We ran r2SCAN on Pd4InSn12 (space group Im-3) and found that its unit cell volume is 853.7 Å³, its number of atoms in the cell is 34 and its volume per atom is 25.11 Å³.
We ran PET-OMat-S (machine-learned potential) on BaSrH3Br (space group C2/m) and found that its cell volume V is 488.6 Å³ and its number of formula units Z is 4.
When IrNiSi (space group F-43m) is calculated with r2SCAN, the cell volume V (Z = 4) is 166.9 Å³.
We ran r2SCAN on PbAl2HfO6 (space group I-42m) and found that its cell volume V (20 atoms) is 205.8 Å³ and its volume per atom is 10.29 Å³.
We ran PBEsol on body-centered cubic Pd and found that its unit cell volume is 29.37 Å³, its number of atoms in the cell is 2 and its volume per atom is 14.69 Å³.
We ran r2SCAN+rVV10 on Cs2CdBr2Cl2 (space group P21/m) and found that its volume of the conventional unit cell is 518.6 Å³ and its number of formula units Z is 2.
When Al2NP (space group Pmn21) is calculated with SevenNet-l3i5 (machine-learned potential), the conventional cell volume is 116.2 Å³ and the number of formula units Z is 2.
We ran HSE06 on Bi2SO6 (space group C2/c) and found that its volume of the conventional unit cell (36 atoms) is 477.9 Å³.
When Ba3ZrTi2O9 (space group P4mm) is calculated with rigid-ion Morse (force field) (remark: doubtful), the unit cell volume (Z = 1) is 203.0 Å³ and the volume per atom is 13.54 Å³.
When Ca2ZrTiGe2O10 (space group P-1) is calculated with r2SCAN, the conventional cell volume is 202.2 Å³ and the number of formula units Z is 1.
When CdSnSTe (space group Pmm2) is calculated with PBEsol, the unit cell volume (4 atoms) is 108.1 Å³.
We ran PBEsol on Sr6MoW3O18 (space group R3) and found that its volume of the unit cell (hexagonal axes) is 1119 Å³ and its number of formula units Z is 3.
When NaCa2Sb3O10 (space group P4/mmm) is calculated with MACE-MPA-0 (machine-learned potential), the unit cell volume (Z = 1) is 231.8 Å³.
We ran r2SCAN on AgZrO3 (space group I4/mmm) and found that its unit cell volume (20 atoms) is 244.8 Å³.
When CdHgZnS3 (space group P3m1) is calculated with PBE, the volume of the unit cell (Z = 1) is 146.1 Å³.
When wurtzite GaP is calculated with PBEsol, the volume of the conventional unit cell is 80.33 Å³ and the number of formula units Z is 2.
When Ta6SeS (space group P4mm) is calculated with r2SCAN+D4, the volume of the conventional unit cell is 145.4 Å³, the number of formula units Z is 1 and the volume per atom is 18.18 Å³.
When CsKTe (space group F-43m) is calculated with HSE06, the unit cell volume is 642.9 Å³ and the number of atoms in the cell is 12.
We ran MACE-MPA-0 (machine-learned potential) on L11 CoPt (space group R-3m) and found that its cell volume (hexagonal axes) is 82.25 Å³ and its number of atoms in the cell is 6.
We ran r2SCAN on RbPO3 (space group C2/c) and found that its unit cell volume is 325.2 Å³ and its number of atoms in the cell is 20.
We ran LDA on LiPd2 (space group Fd-3m) and found that its cell volume V is 377.0 Å³ and its number of formula units Z is 8.
We ran PBEsol on Hf3CuC (space group Cmcm) and found that its unit cell volume is 320.6 Å³ and its number of atoms in the cell is 20.
When Rh2Sn (space group Pnma) is calculated with PBEsol, the cell volume V (12 atoms) is 185.9 Å³.
We ran r2SCAN+U+rVV10 on CsTlCr2Cl6 (space group Cc) and found that its cell volume V (Z = 4) is 1026 Å³ and its volume per atom is 25.66 Å³.
We ran PET-MAD-S 1.6 (machine-learned potential) on Fr2LiTl3Cl6 (space group Amm2) and found that its volume of the conventional unit cell (24 atoms) is 886.5 Å³ and its volume per atom is 36.94 Å³.
We ran MACE-MPA-0 (machine-learned potential) on B2 NiGa (space group Pm-3m) and found that its unit cell volume is 24.84 Å³ and its number of formula units Z is 1.
When ZrV2O6 (space group Cm) is calculated with r2SCAN+U, the unit cell volume (18 atoms) is 203.2 Å³ and the volume per atom is 11.29 Å³.
We ran r2SCAN on GePtS3Se (space group C2/m) and found that its cell volume V is 498.0 Å³ and its number of atoms in the cell is 24.
When Cs2NaSbCl6 (space group P4/mmm) is calculated with MACE-MPA-0 (machine-learned potential), the unit cell volume is 334.0 Å³ and the number of formula units Z is 1.
When MnAuSn (space group F-43m) is calculated with PBE, the conventional cell volume is 258.7 Å³ and the number of formula units Z is 4.
When B3 BeS is calculated with LDA, the conventional cell volume (Z = 4) is 111.0 Å³.
When La4ZrN5 (space group I4) is calculated with PBEsol, the unit-cell volume (20 atoms) is 334.4 Å³.